Crystal, Space group, Functional, Result
Ca₅Ga₂Si, I4/mcm, r2SCAN, magnetic moment per atom 0.10 μB per atom
MgZn₄Te₂Se₃, Cm, r2SCAN, lowest optical-branch frequency at the BZ center (negative for an imaginary mode) 44.80 cm^-1; mean high-frequency relative permittivity 6.470; isotropically averaged refractive index n(λ → ∞) 2.543